* intermetallic Ca2InSn (Fm-3m, #225): DFT-r2SCAN DOS(EF) 0.53 per eV per atom
* Hf4Pt3Au (Pm): DFT-r2SCAN DOS(EF) 0.50 per eV per atom
* intermetallic BaRhSn (P4/nmm, #129): DFT-r2SCAN DOS(EF) 0.86 per eV per atom
* intermetallic Sc5Co2IrIn2 (P4/mbm, #127): DFT-r2SCAN DOS(EF) 0.53 per eV per atom